Calculated properties

[SCAN+rVV10] Mg3N2 (P63/mmc, hexagonal): cell volume (Z = 2) = 123.5 Å³, volume per atom = 12.35 Å³
[DFT (PBEsol)] AgInSeS (R3m, rhombohedral): unit cell volume (hexagonal axes, Z = 3) = 244.8 Å³
[GFN1-xTB (tight binding)] W3VS8 (Pmm2, orthorhombic) (remark: doubtful: it relaxed to a cell whose proportions differ from the given one's by over 8%): unit cell volume = 198.2 Å³, number of atoms in the cell = 12
[hybrid DFT (HSE06)] Tl3CO3F (P63/m, hexagonal): unit-cell volume = 317.0 Å³, number of formula units Z = 2, volume per atom = 19.82 Å³
[vdW-DF3-opt2] MoZrTa2Si2 (Fmm2, orthorhombic): unit cell volume = 391.1 Å³, number of formula units Z = 4, volume per atom = 16.30 Å³
[DFT (r2SCAN)] Mg32Rh31PbSi32 (Cm, monoclinic): conventional cell volume (Z = 2) = 2974 Å³, volume per atom = 15.49 Å³
[PW91] cubic perovskite PbTiO3: cell volume V = 62.60 Å³, number of atoms in the cell = 5
[DFT (r2SCAN)] Mn3Ge5 (P-4n2, tetragonal): cell volume V (Z = 4) = 481.6 Å³
[PET-MAD-S 1.6 (machine-learned potential)] Sn2F3Cl (Cmcm): cell volume = 501.8 Å³, number of formula units Z = 4
[DFT (PBEsol)] NiBi2SnO6 (R3, rhombohedral): volume of the conventional unit cell (hexagonal axes, 30 atoms) = 388.9 Å³
[Stillinger-Weber (force field)] Hg2Zn3SSe4 (R3m): cell volume V (hexagonal axes, 30 atoms) = 727.9 Å³
[DFT (r2SCAN)] ordered Ta0.5Nb0.5Au2 (Cmmm, orthorhombic): cell volume V (12 atoms) = 205.9 Å³, volume per atom = 17.16 Å³
[PET-OMat-S+D3(BJ) (machine-learned potential)] SnGeSb4Te8 (Cm, monoclinic): volume of the conventional unit cell = 867.8 Å³, number of formula units Z = 2, volume per atom = 30.99 Å³
[DFT (PBEsol)] Hf3In2C2 (P-3m1, trigonal): conventional cell volume (Z = 1) = 119.4 Å³
[DFT (PBEsol)] CaTaN2 (R-3m): volume of the conventional unit cell (hexagonal axes) = 141.5 Å³, number of formula units Z = 3
[DFT (PBEsol)] MgTiH3 (Cmcm, orthorhombic): cell volume = 176.8 Å³, number of atoms in the cell = 20
[DFT (LDA)] Sn3SbO4F3 (R3, rhombohedral): unit-cell volume (hexagonal axes) = 525.0 Å³, number of atoms in the cell = 33
[PET-OMat-S (machine-learned potential)] ordered Ge1.5Si1.5C (P3m1, trigonal): conventional cell volume (8 atoms) = 125.6 Å³
[r2SCAN+U] LiVMoCl6 (P312, trigonal): unit cell volume (9 atoms) = 212.4 Å³, volume per atom = 23.60 Å³
[DFT (r2SCAN)] Rb2LaReN4 (I-4, tetragonal): unit-cell volume = 344.5 Å³, number of atoms in the cell = 16
[DFT (PBEsol)] Y3TaN4 (Cmmm, orthorhombic): cell volume V (16 atoms) = 207.0 Å³, volume per atom = 12.94 Å³
[DFT (r2SCAN)] MnFe2Al4 (R-3m): unit-cell volume (hexagonal axes) = 294.3 Å³, number of formula units Z = 3, volume per atom = 14.01 Å³
[DFT (PBEsol)] Ag: unit-cell volume (4 atoms) = 66.56 Å³
[SG4] Sr2Pd2Ag (Immm, orthorhombic): unit cell volume = 238.2 Å³, number of atoms in the cell = 10
[rigid-ion Morse (force field)] CaO (Cmcm, orthorhombic): volume of the unit cell = 237.3 Å³, number of formula units Z = 8
[r2SCAN+rVV10] Ta26W3Bi (P4/mmm): unit-cell volume = 536.1 Å³, number of atoms in the cell = 30
[PBEsol+D3(BJ)] rock-salt MgS: volume of the unit cell = 136.7 Å³, number of formula units Z = 4, volume per atom = 17.09 Å³
[r2SCAN+rVV10] SbSiSe (P4/nmm, tetragonal): conventional cell volume (Z = 2) = 134.7 Å³
[hybrid DFT (HSE06)] MgCd2Zn4O7 (Cm, monoclinic): conventional cell volume (Z = 2) = 299.0 Å³, volume per atom = 10.68 Å³
[DFT (r2SCAN)] Ca2SnPF3 (P-3m1): volume of the unit cell (Z = 10) = 1238 Å³
[rVV10] ordered MoS0.5Te1.5 (P-3m1, trigonal): unit cell volume = 292.8 Å³, number of atoms in the cell = 12, volume per atom = 24.40 Å³
[DFT (r2SCAN)] CuB3SeS3 (C2/m, monoclinic): volume of the unit cell (32 atoms) = 481.6 Å³